Simulation summary

Crystal; Symmetry; Method; Result
GdYPI2; P3m1; r2SCAN+rVV10; "unit cell volume 154.4 Å³; number of atoms in the cell 5"
tetragonal barium imide (BaNH); I4mm, no. 107; DFT-r2SCAN; "volume of the unit cell 104.5 Å³; number of atoms in the cell 6"
monoclinic Al2Te2BrI; Cm, no. 8; HSE06+D3; "conventional cell volume 439.5 Å³; number of formula units Z 2"
orthorhombic RbTl2NbO4; Imm2, no. 44; DFT-r2SCAN; volume of the unit cell (16 atoms) 366.1 Å³
triclinic SnGe2SiO8; P-1, no. 2; MACE-MPA-0+D3(BJ) (machine-learned potential); "unit-cell volume 117.2 Å³; number of atoms in the cell 12; volume per atom 9.769 Å³"
monoclinic Sn4Ge9Si3; Cm, no. 8; MACE-MPA-0 (machine-learned potential); "unit-cell volume 816.1 Å³; number of formula units Z 2"
monoclinic Ba3BiO5; Cm, no. 8; r2SCAN+rVV10; volume of the unit cell (36 atoms) 674.3 Å³
K2AlInTe4; I-42m; DFT-PBEsol; volume of the conventional unit cell (16 atoms) 517.4 Å³
tetragonal Hg6ZnS7; I-4m2, no. 119; Stillinger-Weber (force field); "conventional cell volume 679.9 Å³; number of atoms in the cell 28; volume per atom 24.28 Å³"
tetragonal La2AgAu4Al3; P-4m2, no. 115; DFT-r2SCAN; unit cell volume (Z = 1) 213.2 Å³
cubic Rb2KScCl6; Fm-3m, no. 225; r2SCAN+rVV10; "unit-cell volume 1234 Å³; number of formula units Z 4"
hexagonal Mg2Ta3WN6; P6_3/mcm, no. 193; DFT-r2SCAN; conventional cell volume (Z = 2) 243.4 Å³
orthorhombic Mo5RuAgAl; Pmm2, no. 25; BEEF-vdW; "unit cell volume 124.9 Å³; number of formula units Z 1"
trigonal GaAlAs2; P3m1, no. 156; PBE+D3(BJ); "unit-cell volume 183.9 Å³; number of formula units Z 2"
Cr3FeCo4; I4/mmm; MEAM (force field); unit cell volume (16 atoms) 181.4 Å³
orthorhombic DyFe5Al7; Imm2, no. 44; DFT-r2SCAN; "unit cell volume 376.0 Å³; number of formula units Z 2; volume per atom 14.46 Å³"
orthorhombic SnCd2Te3; Ama2, no. 40; DFT-PBEsol; "unit-cell volume 676.6 Å³; number of formula units Z 4; volume per atom 28.19 Å³"
orthorhombic TaVMo2B4; Amm2, no. 38; DFT-r2SCAN; "cell volume 163.7 Å³; number of atoms in the cell 16"
L12 FePd3; Pm-3m; DFT-r2SCAN; cell volume V (4 atoms) 57.60 Å³
CdZnTe2; R3m; DFT-PBEsol; cell volume V (hexagonal axes, 12 atoms) 372.7 Å³
monoclinic ZnSnSbP; Cc, no. 9; DFT-HSE06; cell volume (Z = 4) 429.4 Å³
orthorhombic HgZn2S2Se; Imm2, no. 44; SevenNet-l3i5 (machine-learned potential); "unit-cell volume 279.6 Å³; number of atoms in the cell 12"
Ba2ZnF6; I4/mmm; r2SCAN+rVV10; "cell volume 265.9 Å³; number of formula units Z 2; volume per atom 14.77 Å³"
monoclinic YNiF5; C2/c, no. 15; r2SCAN+U; "unit cell volume 399.6 Å³; number of atoms in the cell 28"
orthorhombic Li2Ti3Pd2AuInAl2; Imm2, no. 44; B3LYP; volume of the unit cell (22 atoms) 360.6 Å³
monoclinic Cs2RbK3At6; Cm, no. 8; DFT-PBEsol; conventional cell volume (Z = 2) 1233 Å³
orthorhombic SnSiO4; Pmmm, no. 47; DFT-PBEsol; unit cell volume (12 atoms) 121.8 Å³
cubic Mg4Ag3Au; Im-3m, no. 229; DFT-PBEsol; "volume of the unit cell 280.4 Å³; number of formula units Z 2"
orthorhombic zirconium digermanide (ZrGe2); Cmcm, no. 63; DFT-PBE; "unit cell volume (12 atoms) 221.6 Å³; volume per atom 18.47 Å³"
rhombohedral Cs4Au7Sn2; R-3m, no. 166; DFT-r2SCAN; unit cell volume (hexagonal axes, 39 atoms) 1231 Å³
trigonal V3S2Se4; P3m1, no. 156; r2SCAN+D3(BJ); cell volume V (9 atoms) 179.1 Å³
PdNiSn4; R-3m; DFT-PBEsol; "volume of the conventional unit cell (hexagonal axes, Z = 3) 379.5 Å³; volume per atom 21.08 Å³"